crystal; space group; system; functional; remark; result
Sn5Se4; P21/c; -; r2SCAN+rVV10; -; magnetic moment 0.0 μB per atom
hexagonal Ba3SnN; P63/mmc; -; r2SCAN+rVV10; -; "m(Sn) 0.38 μ_B; m(N) 0.08 μ_B"
LuPt2Ga2; P-3m1; -; r²SCAN; -; "current spin polarization P (majority minus minority) 0.00 %; minimum plasma energy ħω_p over all directions 4.66 eV; maximum plasma frequency over all directions 6.26 eV; resistivity scaling figure of merit ρ0 × λ 16.2 10⁻¹⁶ Ω m²; ρλ along the best axis 11.2 10⁻¹⁶ Ω m²; ρλ figure of merit along the least favorable axis 20.8 10⁻¹⁶ Ω m²"
HfNiIr; Cmcm; -; r²SCAN; -; "ε2 at 0.5 eV excluding the intraband (Drude) term 34; ε2 at 0.75 eV excluding the intraband (Drude) term 28; ε2 at 1 eV excluding the intraband (Drude) term 30; ε2 at 1.25 eV excluding the intraband (Drude) term 29; ε2 at 1.5 eV excluding the intraband (Drude) term 25; ε2 at 2 eV excluding the intraband (Drude) term 28"
Na3Y3PdO8; R-3m; -; r2SCAN shifted to the HSE06 gap; -; "energy at which direct absorption first reaches 1 per micrometre 3.74 eV; calculated optical absorption onset relative to Eg 0.52 eV; energy at which direct absorption first reaches 10 per micrometre 4.23 eV; α_dir(589 nm) 0.00 per μm; ideal solar cell efficiency for a 0.5 μm thick absorber with direct absorption only 0.7 %"
tetragonal BaMn2Ge2; I4/mmm; spins alternating (001) planes; r²SCAN; doubtful: it relaxed to a cell whose proportions differ from the given one's by over 8%; mean atomic volume 24 Å³/atom
La2Re3O9; Imma; -; HSE06; -; magnetic moment 0.0 μB per atom
tetragonal Cu5SnP; P4/mmm; -; r²SCAN; -; "reflectance at 450 nm 44 %; reflectance at 550 nm 43 %; reflectance at 633 nm 42 %; reflectance at 650 nm 42 %"
crystalline TiC on amorphous Al2O3 with 7 O/nm² between them; -; -; r²SCAN; "a learned potential made the glass; this method failed its lab check"; effective work function 3.998 eV
tetragonal V5Mn4Cu; P4/mmm; at 9 GPa; r2SCAN+rVV10; -; mean density of states in a window of roughly ±0.2 eV centred on EF 0.498 states/eV per atom
orthorhombic Sr(ClO3)2; Fdd2; -; r2SCAN with spin–orbit coupling; -; "valence-band spin splitting Δv 0.00 meV; CB spin splitting 5 meV"
orthorhombic TaMnCo; Imma; -; r²SCAN; -; "perceptual lightness L* 82; a* 0.00; b* value 2; CIELAB chroma C* 2"
anti-Ruddlesden–Popper Ca4As2O; I4/mmm; -; diffusion Monte Carlo on cohesion (with LDA's fixed nodes, against r2SCAN+rVV10); -; DMC correction to E_coh -0.33 eV atom⁻¹
tetragonal Cs3MnBr7; P4/mbm; -; r2SCAN+U+rVV10; -; "VB effective density of states at 300 K 5.9e+20 cm^-3; energy separation to the next valence band of the same spin 0.00 eV; energy distance to the opposite-spin VBM 0.02 eV"
monoclinic La2Ni2Ag3; C2/m; -; r²SCAN; -; "real permittivity ε′ at 633 nm -1.4; imaginary permittivity ε″ at 633 nm 21"
Au3SbTe; R3m; -; r2SCAN+rVV10; -; "plasma frequency 1.10 eV; rms Fermi velocity ⟨v_F²⟩^(1/2) 5.02 ×10⁵ m/s; interconnect figure of merit ρλ 291 ×10⁻¹⁶ Ω m²; plasma frequency along the direction where it is lowest 0.49 eV; maximum plasma frequency 1.77 eV; ρλ product along the best axis 132 ×10⁻¹⁶ Ω m²"